CuSbF5 in C2/c / r²SCAN+U+rVV10 / energy above the convex hull: 46 meV atom⁻¹ / calculated density: 4.73 g/cm3 / energy of formation including the spin-orbit interaction: -2.176 eV atom⁻¹
perovskite AlTi3N, gold dissolved at low concentration / r2SCAN (remark: it replaces Al) / solution energy E_sol at solute saturation: -0.31 eV / misfit volume ΔV: 0.1 Å³ per solute atom
CoMgSb in R-3m / r2SCAN / magnitude of the Co spin magnetic moment with spin-orbit coupling: 1.12 Bohr magnetons
V3W in R-3m, (10-11) surface / PBEsol / surface energy per unit area: 3.24 J/m2
Ag2ZnSnS4 (silver zinc tin sulfide) in Pc, biaxial ε∥ = +0.75%, (001) plane / HSE06 / lowest zone-centre optic mode frequency (negative when imaginary): 37.88 cm^-1
corundum-type indium oxide in R-3c, T/K = 600 / r2SCAN / cubic-to-harmonic force ratio in percent at classical thermal displacements: 23 / % of heat-carrying phonon scattering from 4ph processes: 9 / percentage contribution of tunneling to thermal conductivity: 6
IrGa3 in P42/mnm / r2SCAN / calculated density: 9.49 g/cm3 / E_hull (compound itself excluded from the hull): 31 meV atom⁻¹ / energy of cohesion: 4.29 eV atom⁻¹
GaHg2AgS4 in Pmn2_1 / r²SCAN with the gap of HSE06, with independent particles / largest principal value of the long-wavelength refractive index n∞: 2.63 / E0 (Wemple-DiDomenico model): 4.0 eV
UPt3Cs2Se6 in Fmmm / r²SCAN+rVV10 / single-crystal elastic constant C11: 64.5 GPa / single-crystal elastic constant C12: 14.9 GPa / single-crystal elastic constant C13: 31.3 GPa / single-crystal elastic constant C22: 29.6 GPa / single-crystal elastic constant C23: 16.2 GPa / single-crystal elastic constant C33: 64.7 GPa
Au2RhMg5 in Pbam / r2SCAN / E_f: -0.49 eV atom⁻¹
Ga2Cu2PtNi2 in C2/m / r2SCAN / imaginary dielectric function ε2 (interband only) at 0.5 eV: 61 / imaginary dielectric function ε2 (interband only) at 0.75 eV: 37 / imaginary dielectric function ε2 (interband only) at 1 eV: 29 / imaginary dielectric function ε2 (interband only) at 1.25 eV: 24 / imaginary dielectric function ε2 (interband only) at 1.5 eV: 22 / imaginary dielectric function ε2 (interband only) at 2 eV: 19
Sc2Ba3F12 in P4/mbm / r2SCAN / Bader partial charge averaged over Ba sites: 1.75 e / Bader partial charge averaged over Sc sites: 2.24 e / Bader partial charge averaged over F sites: -0.81 e
AlRbSiO4 in Pna2_1, Si_Al defect, optimal growth conditions for forming the defect / r²SCAN with HSE06 band edges (remark: further charges may be stable) / formation energy in the +1 charge state with the Fermi level at the valence band maximum: -4.44 eV / formation energy in the -1 charge state with the Fermi level at the valence band maximum: 7.77 eV
PuSc2Tl3Te6 in C2/m / r²SCAN+rVV10 / Sc–Te nearest-neighbor distance: 2.95 Å / Pu–Te nearest-neighbor distance: 3.10 Å / Tl–Te nearest-neighbor distance: 3.35 Å
CuAu-ordered Ga2PAs in P-4m2, +2% biaxial strain in (001), no Poisson relaxation / PBEsol / lowest zone-centre optic mode frequency (negative when imaginary): 91.05 cm^-1
SrTl2NaBr5 in Cmc2_1 / r²SCAN+rVV10 / energy above the convex hull: 47 meV atom⁻¹ / energy of cohesion: 3.28 eV atom⁻¹ / calculated density: 5.13 g/cm3 / energy of formation including the spin-orbit interaction: -1.551 eV atom⁻¹
wolframite-type ReMnO4 / r2SCAN / site-averaged Mn spin moment (incl. induced contributions): 4.58 Bohr magnetons / site-averaged Re spin moment (incl. induced contributions): 0.75 Bohr magnetons
CdMgGe2As4 in I-4 / HSE06 + SOC / relaxation-time-normalized electrical conductivity of the undoped crystal parallel to the a axis at 600 K: 5.6e-05 ×10¹⁸ per Ω m s / relaxation-time-normalized electrical conductivity of the undoped crystal parallel to the a axis at 900 K: 0.0041 ×10¹⁸ per Ω m s / σcc/τ at zero doping and T = 600 K: 5.7e-05 ×10¹⁸ per Ω m s / σcc/τ at zero doping and T = 900 K: 0.0040 ×10¹⁸ per Ω m s
InPt3Sr2Si4 in P-4m2 / r2SCAN / elastic shear modulus: 46.5 GPa / Young modulus: 123 GPa / Poisson's ratio: 0.32 / calculated density: 8.55 g/cm3 / bulk modulus B: 114 GPa / universal anisotropy index (5G_V/GR + KV/KR − 6): 0.18
Ba2Si in Pnma, (101) surface, ending in Ba over BaSi, from the bulk band edges / r2SCAN / surface ionization energy: 1.87 eV
ZnTe in F-43m, Al on Zn's site / HSE06 (remark: at or just beyond a band edge in HSE06) / E(+/−) - E_VBM: 2.27 eV / E_CBM - E(+/−): -0.03 eV
Co2BaGeO6 in I4/mmm / r²SCAN+U / calculated smallest direct band-gap energy Eg,dir: 1.06 eV
La4FeCuCo2Ge8 in Cm, -1.5% biaxial strain in the (001) plane / PET-OMAD-S (machine-learned potential) / cell volume per atom: 18.6 A^3/atom
1L-WSeS/1L-HfSe2 / r²SCAN+rVV10 / binding energy per unit area: 15.61 meV/Å^2 / interlayer distance d: 3.424 Å / interface dipole (ID): -0.017 eV
Al4PtThGe2 in R-3m / r2SCAN / principal component of the electric field gradient at the thorium site: 7.15 ×10²¹ V/m² / thorium electric field gradient (EFG) asymmetry parameter: 0.00 / modulus of the thorium nuclear quadrupole coupling e²Qq/h: 537 MHz / highest pure quadrupole resonance frequency of thorium: 161 MHz / principal component of the electric field gradient at the germanium site: -3.17 ×10²¹ V/m² / germanium electric field gradient (EFG) asymmetry parameter: 0.00
Sr6Mg7H26 in C2/m, holes / HSE06 + SOC / (PF/τ)_max (300 K): 9.7 ×10¹⁰ W/(m K² s) / (PF/τ)_max (600 K): 14 ×10¹⁰ W/(m K² s) / (PF/τ)_max (900 K): 16 ×10¹⁰ W/(m K² s)
Cs3AuO (cesium auride oxide) in Pm-3m / SevenNet-0 (machine-learned potential) / VRH shear modulus G: 6.85 GPa / Young's modulus (Voigt–Reuss–Hill average): 17.99 GPa / second-order elastic constant C11: 28.14 GPa / second-order elastic constant C12: 10.03 GPa / second-order elastic constant C44: 5.67 GPa / Poisson's ratio νH in the Hill approximation: 0.313
Cr2Eu2FrF11 in I4/mmm / r²SCAN+U / Eu local moment: 6.77 Bohr magnetons / Cr local moment: -2.45 Bohr magnetons
Zn2SrGe2 in I4/mmm / r2SCAN / principal component of the electric field gradient at the strontium site: 1.39 ×10²¹ V/m² / strontium electric field gradient (EFG) asymmetry parameter: 0.00 / modulus of the strontium nuclear quadrupole coupling e²Qq/h: 10.3 MHz / highest pure quadrupole resonance frequency of strontium: 1.71 MHz / principal component of the electric field gradient at the zinc site: -3.08 ×10²¹ V/m² / zinc electric field gradient (EFG) asymmetry parameter: 0.00
PtLa3Ge3 in C2/m / r2SCAN / density of electronic states at εF: 0.32 per eV per atom
Bi2O2BrI, neutral I_Br defect in a sheet, 24-atom simulation cell / r²SCAN+D4 (remark: doubtful) / ionization energy: 6.66 eV
CoCaF4 in I4/mcm / r²SCAN+U / principal component of the electric field gradient at the calcium site: 0.117 ×10²¹ V/m² / calcium electric field gradient (EFG) asymmetry parameter: 0.00 / modulus of the calcium nuclear quadrupole coupling e²Qq/h: 0.115 MHz / highest pure quadrupole resonance frequency of calcium: 0.025 MHz / principal component of the electric field gradient at the cobalt site: 7.69 ×10²¹ V/m² / cobalt electric field gradient (EFG) asymmetry parameter: 0.07